Formula	Space group	Theory	Remark	Total spin moment per formula unit [μB]
(As4S4)2(SBr2)	P1, triclinic	r2SCAN+D4	-	0.00
LuFe2Si2	I4/mmm	r²SCAN	-	4.94
CoPtSn2	P-3m1	PBEsol	-	0.00
Na2FeO3	C2	r2SCAN+U	-	0.00
FeNi2Al3	P4/mmm, tetragonal	r²SCAN	-	0.00
TaWCo4	Cmmm	vdW-DF2	another spin order may be lower	2.43
Ac3GeS2	Pmma	r²SCAN	-	0.00
FeNi5	Cmmm, orthorhombic	HSE06	-	7.50
CsCr3S5	C2/m, monoclinic	PBE	-	0.00
CaFe4Sb12	Im-3, cubic	HSEsol	in its own antiferromagnetic order	0.00
EuCd2P2	P-3m1	HSEsol	-	7.0
Zr3Ni4As4	Pm, monoclinic	PBEsol	-	0.00
CuV2O6	P-1, triclinic	SCAN	-	1.00
Ru2Ir3Co2	C2/m	r²SCAN	another spin order may be lower	4.08
ZrGa4C4	P-3m1, trigonal	r²SCAN	-	0.00
Y3FeCu	P63/m, hexagonal	PBEsol	-	0.20
IrP2O6	C2/c, monoclinic	r2SCAN+rVV10	-	0.00
InSnTe	R-3m, rhombohedral	r2SCAN+rVV10	-	0.00
Mg2C3	Pnnm	r2SCAN+rVV10	-	0.00
NbCoB	P-62m, hexagonal	PBEsol	doubtful	0.22
ZnBe3Se4	I-42m, tetragonal	r2SCAN+rVV10	-	0.00
NiTcO3	R32, rhombohedral	r2SCAN+rVV10	-	0.00
PaCo3	Pm-3m	r²SCAN	-	1.47
BaAlSi	P-6m2, hexagonal	r2SCAN+rVV10	-	0.00
NaCl-type TmAs	-	LDA	other calculations of this phase find no net moment	1.69
K2TlF3	I4/mmm	r2SCAN+rVV10	-	0.00
K3Pt2O4	Cmcm, orthorhombic	r²SCAN	-	1.00
CuNi4O5	Cmcm, orthorhombic	r2SCAN+U	-	0.00
FeVSb2O8F2	P-1	PBEsol	another spin order may be lower	3.00
AgMnAuAsTe4	I-4, tetragonal	LDA	another spin order may be lower	4.03
TaVMo2S6Se2	Pm, monoclinic	SOGGA11	another spin order may be lower	0.71
Sc2Ti3Si4	Pnma, orthorhombic	r²SCAN	the magnetic order is undecided	1.16